With PET-OMat-S (machine-learned potential), we obtain for Sn2GeSi5 (space group Cm) a unit cell volume of 387.7 Å³ and a number of formula units Z of 2. With r2SCAN, we obtain for Cd2O(SO4) (space group C2/c) a conventional cell volume (Z = 8) of 884.5 Å³ and a volume per atom of 13.82 Å³. Calculations on SrMg2Si2O7 (space group Imm2) with PBEsol yield a unit-cell volume (24 atoms) of 261.9 Å³ and a volume per atom of 10.91 Å³. With revPBE, we obtain for Y2InGaO6 (space group P-6m2) a unit-cell volume of 138.9 Å³ and a number of atoms in the cell of 10.